First-principles data

When monoclinic CdCu4MgSe8Si2 in Pm is calculated with DFT (PBE), the cell volume V is 369.5 Å³ and the number of atoms in the cell is 16.

When hexagonal NSi3 in P6_322 is calculated with DFT-LDA, the conventional cell volume (8 atoms) is 96.43 Å³ and the volume per atom is 12.05 Å³.